{"compound": "hexagonal Ge2 Nb1", "space_group": "P6_222", "method": "r²SCAN", "conventional cell volume (9 atoms) [Å³]": 145.6, "volume per atom [Å³]": 16.18}